Calculated properties

LaYCu2O2Te2 in P4mm was studied in r2SCAN meta-GGA, where its unit cell volume equals 156.4 Å³ and its number of formula units Z equals 1. RbBa3Hf3O8F3 in P4/nmm was studied in r2SCAN+rVV10, where its unit cell volume (36 atoms) equals 546.1 Å³. NaNbO(SeO3)2 in Cmc2_1 was studied in r2SCAN+rVV10, where its unit cell volume (Z = 4) equals 602.8 Å³. copper manganese selenide (CuMn3Se4) in I-42m was studied in r2SCAN+rVV10, where its unit cell volume equals 370.2 Å³, its number of formula units Z equals 2 and its volume per atom equals 23.14 Å³. Within r2SCAN meta-GGA, AuAlSiSe4 in I-4 is found to have a unit cell volume of 339.5 Å³, a number of atoms in the cell of 14 and a volume per atom of 24.25 Å³. Mo3Zn3N in Fd-3m was studied in r2SCANh, where its unit cell volume equals 1417 Å³, its number of formula units Z equals 16 and its volume per atom equals 12.65 Å³. V6SiAs in Pm-3 was studied in DFT (PBE), where its unit cell volume equals 105.0 Å³, its number of atoms in the cell equals 8 and its volume per atom equals 13.13 Å³. Within SevenNet-0 (machine-learned potential), In3GaP3As in Cm is found to have a unit cell volume of 409.4 Å³ and a number of formula units Z of 2.